* Nb-Os-Ir-Sn compound Nb₂OsIrSn₂ (R3m, no. 160): r²SCAN with spin-orbit coupling mean spin splitting at the Fermi level in r2SCAN 66 meV